First-principles data

## ZnCd4S3Se2 (R3m)
r2SCAN meta-GGA results
density: 4.995 g/cm³
mean distance to the nearest neighbour: 2.521 Å
lattice constant a: 4.160 Å
lattice constant c: 51.18 Å
mean distance from the Zn site to its 4 nearest neighbours: 2.496 Å

## CaCrMnC2 (I-4m2)
r2SCAN meta-GGA results
largest spin moment within a sphere: 2.14 μB

## In2HfF6 (P-3m1)
r2SCAN meta-GGA results
energy above hull: 27 meV/atom
cohesive energy: 4.90 eV/atom
density: 4.56 g/cm³
formation energy with spin-orbit coupling: -3.069 eV/atom

## TiFe2Ni9 (P4/mmm)
r2SCAN meta-GGA results
log moment slope with log volume: 0.56
hydrostatic bulk modulus: 211 GPa